DFT results

Formula & Symmetry & Method & Remark & Result \\
\hline
PuNi3-type Ni$_{3}$Y & - & SCAN & - & net magnetic moment 0.67 μB/formula unit \\
GaSiBO$_{5}$ & #1 & r²SCAN & - & total magnetic moment 0.00 μB per formula unit \\
GaTi$_{6}$C$_{4}$ & #63 & r²SCAN & - & magnetic moment per formula unit 0.00 μB \\
2H-VS$_{2}$ & - & r²SCAN-L & other calculations of this phase find no net moment & magnetic moment 0.94 μB/formula unit \\
Zr2W3B3 & P4/mbm & r²SCAN & - & total spin moment 0.00 μB per formula unit \\
SrRbSb & #129 & r²SCAN+rVV10 & - & total magnetic moment per formula unit 0.00 μB \\
Pd$_{2}$YBa$_{3}$O$_{9}$ & #164 & r²SCAN & - & magnetic moment 1.00 μB/formula unit \\
CoTbC$_{2}$ & #38 & r²SCAN & 4f moments left out & total spin moment per formula unit 0.00 μB \\
K2ThS3 & C2/m & r²SCAN+rVV10 & - & total magnetic moment 0.00 μB per formula unit \\
CaCo$_{3}$P$_{4}$O$_{14}$ & #14 & r²SCAN+U & - & total magnetic moment 0.00 μB per formula unit \\
MoAlF$_{6}$ & #225 & r²SCAN+U & - & magnetic moment 0.00 μB/formula unit \\
TlSrF3 & R3c & r²SCAN+rVV10 & - & net moment 0.00 μB/formula unit \\
PtVSi & #216 & GGA-PBE & another spin order may be lower & magnetic moment 0.99 μB per formula unit \\
HMnO$_{2}$ & #63 & GGA-PBEsol & another spin order may be lower & total magnetic moment per formula unit 4.0 μB \\
Sc3TaN4 & Pm-3m & r²SCAN & - & total magnetic moment 0.00 μB/formula unit \\
CoRuWTe6 & C2/m & r²SCAN+rVV10 & - & M$_{tot}$ per f.u. 0.00 μB \\